Computed values

Compound & Space group & Theory & Result \\
\hline
CdO$_{6}$SYb$_{2}$ & P$\bar{1}$ & r2SCAN & volume of the unit cell 292.4 Å³; number of atoms in the cell 20 \\
AgAuGeSe3 & Cc & r2SCAN & unit cell volume 618.5 Å³; number of formula units Z 4 \\
FO$_{3}$PSn & P2$_{1}$/c & r2SCAN+rVV10 & unit cell volume (Z = 4) 347.3 Å³ \\
BaN$_{4}$WZr & C2/c & r2SCAN & unit cell volume 924.0 Å³; number of atoms in the cell 56 \\
La2RhNiB2N2 & P-4m2 & r2SCAN & volume of the unit cell 107.8 Å³; number of atoms in the cell 8; volume per atom 13.47 Å³ \\
S$_{3}$Se$_{2}$Zn$_{5}$ & R3m & PET-OMat-S (machine-learned potential) & unit cell volume (hexagonal axes, 30 atoms) 646.2 Å³ \\
Hg$_{2}$La & P6/mmm & vdW-DF-cx & unit cell volume (Z = 1) 75.63 Å³ \\
Al$_{2}$Ni$_{2}$Si$_{3}$ & I4/mmm & r2SCAN & unit cell volume 398.4 Å³; number of atoms in the cell 28; volume per atom 14.23 Å³ \\
CsOTl & P$\bar{1}$ & r2SCAN & unit cell volume (6 atoms) 171.5 Å³ \\
NaNbSSe & P$\bar{6}$m2 & PET-OMAD-S+D3(BJ) (machine-learned potential) & conventional cell volume 142.7 Å³; number of formula units Z 2; volume per atom 17.84 Å³ \\
Gd7LuO12 & I212121 & r2SCAN & cell volume V (Z = 4) 1241 Å³; volume per atom 15.51 Å³ \\
Al$_{2}$O$_{4}$Sn & Ama2 & r2SCAN & unit cell volume 393.4 Å³; number of atoms in the cell 28 \\
Pb2FeMoO6 & C2/m & r2SCAN+U & unit cell volume 252.8 Å³; number of atoms in the cell 20 \\
CrN$_{2}$Zn & P6$_{3}$mc & PBEsol & volume of the unit cell 72.62 Å³; number of atoms in the cell 8 \\
Hf9Co11 & I4/m & MACE-MPA-0 (machine-learned potential) & unit cell volume (Z = 2) 601.2 Å³ \\
FSeY & P$\bar{6}$m2 & WC & conventional cell volume 53.05 Å³; number of atoms in the cell 3; volume per atom 17.68 Å³ \\